We ran DFT (r2SCAN) on monoclinic Ti$_2$Ir$_2$BiSb (space group Pm) and found that its hole effective mass along b is 0.76 m₀, its hole effective mass m$_h$* at 10° from the (100) normal is 0.92 m₀ and its hole effective mass at 10 degrees from the crystallographic c direction is 1.2 m₀.
When hexagonal LiBH4 (space group P63mc) is calculated with DFT (r2SCAN), the m$_h$ (∥ ab) is 1.6 m₀ and the hole effective mass along c is 28 m₀.
We ran r2SCAN+U on trigonal NaZnCrF$_6$ (space group P$\bar{3}$1c) and found that its m$_h$ (∥ ab) is 24 m₀ and its hole effective mass along c is 43 m₀.
We ran r2SCAN+rVV10 on orthorhombic CsHoCdTe$_3$ (space group Cmcm) and found that its a-axis hole mass m$_h$,a is 0.21 m₀, its hole effective mass along c is 1.0 m₀ and its hole effective mass along b is 2.3 m₀.